First-principles data

Formula, Symmetry, Theory, Monolayer strain on release from the crystal [%], Interlayer spacing in the crystal [Å], Minimum interatomic separation between neighbouring layers [Å]
AsSe2Ti2, R-3m, r²SCAN+rVV10, 0.0, 9.05, 3.65
InSe3Y, R3m, r²SCAN+rVV10, -0.2, 9.70, 3.81